DFT results

- SrO(100) grown on Gd3NbO7(010): r2SCAN+rVV10 work of separation 0.86 J/m2, minimum distance across the interface d_min 2.27 Å, interface dipole -1.71 eV
- PuLiRb2Br6 (P21/c, no. 14): r2SCAN+U modulus of the Pu atomic spin moment with SO coupling 4.65 μ_B, net μ_spin (SOC) 4.86 μB per formula unit
- Ce3Pb4Sn3 (Cmmm): r²SCAN DOS at EF with SOC 0.57 per eV per atom
- CaScSb (P4/nmm): r2SCAN+rVV10 Ca 3d projected DOS at the Fermi level (states/eV per Ca atom) 0.15, Sc 3d projected DOS at the Fermi level (states/eV per Sc atom) 0.42, Sb 5s projected DOS at the Fermi level (states/eV per Sb atom) 0.004, Sb 5p projected DOS at the Fermi level (states/eV per Sb atom) 0.051
- InPtIrMg (F-43m, no. 216): r²SCAN unscreened Drude plasma energy 5.53 eV, lowest volume plasmon energy Ep 15.96 eV, localised surface plasmon Q factor (−ε1/ε2) for 633 nm light 0.31, total solar absorptance of an opaque surface 38 %, daylight transmittance of a 10 nm film 32 %, mean imaginary dielectric constant ε₂ due to interband transitions at wavelengths of 800 to 2500 nm 29
- CoTeSe2 (P21/m, no. 11), at T = 300 K: r2SCAN+rVV10 (remark: metallic, and in good metals electrons carry most of the heat; the lattice part leaves out scattering by electrons, so may be too high) phononic part of the thermal conductivity for heat flow along the crystallographic a axis 1.3 W/(m·K), lattice thermal conductivity along the b axis 2.8 W/(m·K), LTC along the c-axis 0.60 W/(m·K)
- AlZrPd2 (R-3m, no. 166): r²SCAN lightness (L*) 70, CIELAB a* (+ red, − green) 0.00, CIELAB b* 3, chroma C* 3
- Sc4CoTe (P21/m): r²SCAN EFG Vzz (Co) -7.28 ×10²¹ V/m², asymmetry parameter of the electric field gradient at Co 0.55, magnitude of e²qQ/h at the Co site 74.0 MHz, frequency of the uppermost Co NQR line 15.4 MHz, EFG Vzz (Te) -1.83 ×10²¹ V/m², asymmetry parameter of the electric field gradient at Te 0.69